compound & space group & functional & result \\
\hline
Ca5Al5Sn & #187 & r2SCAN & interband ε_2 at 0.5 eV 31; interband ε_2 at 0.75 eV 31; interband ε_2 at 1 eV 32; interband ε_2 at 1.25 eV 30; interband ε_2 at 1.5 eV 25; interband ε_2 at 2 eV 22 \\
MgZnTe2 & #122 & r²SCAN+rVV10 & mean atoms-in-molecules (AIM) charge on Mg 1.60 e; mean atoms-in-molecules (AIM) charge on Zn 0.62 e; mean atoms-in-molecules (AIM) charge on Te -1.11 e \\
Sc6BiAs3P2 & #12 & r2SCAN & volume 21.0 A^3/atom \\
YPt4Ag & F-43m & HISS & volume 17.6 A^3/atom \\